Simulation summary

r²SCAN+D3(BJ) predicts that C$_{20}$H$_{10}$N$_4$O$_2$ (P$\bar{1}$) (pressure: 4 GPa) has a largest H–ligand distance in the first coordination shell of 1.083 angstrom and a relative change in volume ΔV/V$_0$ of -13.83 %.
HSE06+D3 predicts that C$_{10}$H$_{22}$ (P$\bar{1}$) (pressure: 1 GPa) has a largest H–ligand distance in the first coordination shell of 1.096 angstrom and a relative change in volume ΔV/V$_0$ of -7.295 %.